Computed values

MnGe2 [I4/mcm, #140] was studied in r2SCAN, where its C11 equals 199 GPa, its C12 equals 27.3 GPa, its C13 equals 35.8 GPa, its C33 equals 198 GPa, its C44 equals 46.9 GPa and its C66 equals 81.4 GPa.
KTbP4O12 [P21, #4] was studied in r2SCAN, where its C44 equals 32.4 GPa, its C55 equals 55.4 GPa, its C66 equals 43.9 GPa, its C15 equals -8.7 GPa, its C25 equals -13.4 GPa and its C35 equals 2.4 GPa.
MgTa2N3 [P63/mcm] was studied in r2SCAN, where its C11 equals 600 GPa, its C12 equals 158 GPa, its C13 equals 136 GPa, its C33 equals 598 GPa and its C44 equals 212 GPa.
Within r2SCAN+rVV10, CaInGaBi [Pmmm, #47] is found to have a C44 of 21.8 GPa, a C55 of 19.3 GPa and a C66 of 16.7 GPa.
Within r2SCAN+rVV10, AlPSe2S2 [P222, #16] is found to have a C44 of 2.7 GPa, a C55 of 8.0 GPa and a C66 of 0.3 GPa.
ScGa3Al2 [Cmmm, #65] was studied in r2SCAN, where its C11 equals 108 GPa, its C12 equals 67.3 GPa, its C13 equals 60.2 GPa, its C22 equals 120 GPa, its C23 equals 68.8 GPa and its C33 equals 122 GPa.
V4CN [P21/c, #14] was studied in r2SCAN, where its C46 equals -0.1 GPa.
Within r2SCAN+U, Y3CrO6 [R-3, #148] is found to have a C11 of 279 GPa, a C12 of 106 GPa, a C13 of 125 GPa, a C33 of 192 GPa, a C44 of 64.9 GPa and a C14 of -3.2 GPa.